DFT results

We ran r2SCAN+rVV10 on Bi2MgF12 (space group P-1) and found that its C<sub>V</sub> at 50 K is 75 J/(mol K), its C<sub>V</sub> at 100 K is 165 J/(mol K), its C<sub>V</sub> at 200 K is 264 J/(mol K), its C<sub>V</sub> at 298 K is 310 J/(mol K), its C<sub>V</sub> at 600 K is 356 J/(mol K) and its C<sub>V</sub> at 1000 K is 368 J/(mol K).
When Ir<sub>2</sub>Co<sub>8</sub>NiRh (space group C2) is calculated with PBEsol+DMFT, the linear specific heat coefficient γ is 118.01 mJ/(mol K²).
When B (space group Pnnm) is calculated with r²SCAN, the vibrational entropy S<sub>vib</sub> at T = 50 K is 0.0 J/(mol K), the vibrational entropy S<sub>vib</sub> at T = 100 K is 0.3 J/(mol K), the vibrational entropy S<sub>vib</sub> at T = 200 K is 2.4 J/(mol K), the vibrational entropy S<sub>vib</sub> at T = 298 K is 5.8 J/(mol K), the vibrational entropy S<sub>vib</sub> at T = 600 K is 16.8 J/(mol K) and the vibrational entropy S<sub>vib</sub> at T = 1000 K is 27.7 J/(mol K). When B (beta, R-3m) is measured, the standard entropy is 1.403 cal/(mol K) (298 K).
When YScMg<sub>6</sub> (space group P-6m2) is calculated with r²SCAN, the energy above the hull (EAH) is 16 meV per atom, the cohesive energy of the solid is 2.35 eV/atom, the density of states at the Fermi energy is 0.84 per eV per atom, the band-structure Sommerfeld coefficient γ<sub>band</sub> is 15.84 mJ/(mol K²) and the crystal density is 2.42 g/cm^3.
We ran r2SCAN+DMFT at 600 K with a fixed double counting on ZrTaMn<sub>3</sub>Ni (space group R3m) (double counting: fixed, bands: r2scan, kelvin: 600) and found that its magnetic-ion contribution to the states at the poorer edge of the DMFT gap (0 if there is no gap or a wide band sets it) is 0.00 % and its electronic heat capacity coefficient by DMFT is 33.0 mJ/(mol K²).
We ran r²SCAN on Sc<sub>4</sub>CoCu<sub>3</sub> (space group P4/mmm) and found that its energy above the hull (EAH) is 1 meV per atom, its cohesive energy of the solid is 4.35 eV/atom, its density of states at the Fermi energy is 0.61 per eV per atom, its band-structure Sommerfeld coefficient γ<sub>band</sub> is 11.44 mJ/(mol K²) and its crystal density is 5.36 g/cm^3.
When Mn5B2Ga (space group I4/mcm) (on the lattice of Mn5B2Si) is calculated with PBEsol+DMFT, the linear specific heat coefficient γ is 78.672 mJ/(mol K²).
When alpha-Ta2C (space group P-3m1) is calculated with PBEsol+DMFT at 600 K with a fixed double counting, the magnetic-ion contribution to the states at the poorer edge of the DMFT gap (0 if there is no gap or a wide band sets it) is 0.00 % and the electronic heat capacity coefficient by DMFT is 1.68 mJ/(mol K²).